Calculated properties

hexagonal TmMnO3 (#185)
functional: r2SCAN+U
elastic constant C11: 244 GPa
elastic constant C12: 125 GPa
elastic constant C13: 131 GPa
elastic constant C33: 352 GPa
elastic constant C44: 106 GPa

rhombohedral SrHfZr2N4 (#160)
functional: r²SCAN
bulk resistivity times mean free path along the axis where the product is largest: 26.7 ×10⁻¹⁶ Ω m²